Calculated properties

At the r²SCAN level, Mg₂AsN₃ (Cmc2₁) (remark: signs depend on the cell's orientation) shows an electrons' part of the Pockels coefficient (r33) of -0.26 pm/V, an electrons' part of the Pockels coefficient (r51) of 0.49 pm/V, an electrons' part of the Pockels coefficient (r42) of 0.36 pm/V, an electrons' part of the Pockels coefficient (r13) of 0.52 pm/V and an electrons' part of the Pockels coefficient (r23) of 0.38 pm/V.